compound	space group	functional	harmonic vibrational heat capacity at T = 298 K using a machine-learning force field (MLFF) [J/(mol K)]
LiPdCu4	Cmmm	a learned potential, harmonic, at constant volume, on a structure that the potential relaxed and DFT didn't	136.8